compound	symmetry	method	formation energy [eV per atom]	measured
NeIr4P12	Im-3, cubic	r2SCAN	-0.69	-
Ir	-	PBE	0.00	-
PbMgC2O6	R-3, rhombohedral	r2SCAN	-1.85	-
AuLi3O2	Fmmm, orthorhombic	r2SCAN	-1.50	-
CaThPt3	Cmmm	r2SCAN+rVV10	-1.13	-
NaAlSi	P4/nmm	PBE	-0.11	-
BaC2	C2/c, monoclinic	PBEsol	0.14	BaC2 (I4/mmm): formation enthalpy -74.057 kJ/mol (298 K)
AuCsTe	Cmcm, orthorhombic	HSEsol	-0.74	-